{"compound": "AgAlP2Se6", "space_group": "C2", "method": "r²SCAN and r²SCAN+rVV10", "refractive index with the optical electric field parallel to the z axis": 2.215, "refractive index for polarisation parallel to the a-axis": 3.017, "n_b": 3.023}
{"compound": "B₅CaF₃O₇", "space_group": "Cmc2₁, No. 36", "method": "DFT (r2SCAN)", "refractive index for polarisation parallel to the a-axis": 1.572, "n_b": 1.480, "n (E ∥ c)": 1.552}
{"compound": "Al₂As₃In", "space_group": "Cc, No. 9", "method": "r²SCAN and r²SCAN+rVV10", "refractive index n for polarisation along θ = 39° from z, φ = 180° from x": 3.021, "n_b": 3.035, "refractive index n for polarisation along θ = 51° from z, φ = 0° from x": 3.046}
{"compound": "InPS₄", "space_group": "I-4, No. 82", "expt.": "refractive index 2.3963 (at 546 nm, in the basal plane), refractive index 2.5125 (at 508.6 nm, along c)", "method": "DFT (r2SCAN)", "ordinary refractive index": 2.242, "n (E ∥ c)": 2.299}